| formula | symmetry | functional | result | experimental value |
|---|---|---|---|---|
| Ni2Ca2Si | Fdd2 | DFT-r2SCAN | energy above hull 12 meV/atom; cohesive energy 4.06 eV/atom; states at Fermi level 0.38 per eV per atom; unenhanced Sommerfeld coefficient 4.45 mJ/(mol K²); density 4.03 g/cm³ | - |
| Ni2ZrSc | Amm2 | DFT-r2SCAN | energy above hull 15 meV/atom; cohesive energy 5.20 eV/atom; states at Fermi level 0.62 per eV per atom; unenhanced Sommerfeld coefficient 5.84 mJ/(mol K²); density 6.42 g/cm³ | - |
| Al12Ni6Sr | R-3m | DFT-r2SCAN | energy above hull 100 meV/atom; cohesive energy 4.30 eV/atom; states at Fermi level 0.29 per eV per atom; unenhanced Sommerfeld coefficient 12.9 mJ/(mol K²); density 4.37 g/cm³ | - |
| TiNb3 | Immm | PBEsol with the coupling to phonons | Sommerfeld coefficient γ 35.51 mJ/(mol K²) | Ti0.25Nb0.75 (alloy, Im-3m): Sommerfeld coefficient 10.22 mJ/(mol K²) (normal state, low-temperature specific heat) |
| ZnAg3Ba3 | C2/m | DFT-r2SCAN | energy above hull 15 meV/atom; cohesive energy 2.57 eV/atom; states at Fermi level 0.64 per eV per atom; unenhanced Sommerfeld coefficient 10.50 mJ/(mol K²); density 5.72 g/cm³ | - |
| ZnRhSc2 | Pmma | DFT-r2SCAN | energy above hull 10 meV/atom; cohesive energy 4.47 eV/atom; states at Fermi level 0.53 per eV per atom; unenhanced Sommerfeld coefficient 4.96 mJ/(mol K²); density 6.14 g/cm³ | - |
| NbFeO3F | P21/m | r2SCAN+U | vibrational entropy (50 K) 7.8 J/(mol K); vibrational entropy (100 K) 32.4 J/(mol K); vibrational entropy (200 K) 85.2 J/(mol K); vibrational entropy (298 K) 128.4 J/(mol K); vibrational entropy (600 K) 219.0 J/(mol K); vibrational entropy (1000 K) 292.2 J/(mol K) | - |
| Nb3Mo5 | Imm2 | DFT-r2SCAN | energy above hull 14 meV/atom; cohesive energy 6.04 eV/atom; states at Fermi level 0.49 per eV per atom; unenhanced Sommerfeld coefficient 9.28 mJ/(mol K²); density 9.59 g/cm³ | - |